## LiSnRuO4 [Imma]
r2SCAN results
local magnetic moment on Ru: 0.17 μB

## CaSc2HfO6 [R3]
r2SCAN results
remark: signs depend on the cell's orientation
piezoelectric charge coefficient d11: -1.9 pC/N
piezoelectric charge coefficient d14: 1.1 pC/N
piezoelectric charge coefficient d15: 2.8 pC/N
piezoelectric charge coefficient d22: 0.4 pC/N
piezoelectric charge coefficient d31: -0.5 pC/N
piezoelectric charge coefficient d33: 3.9 pC/N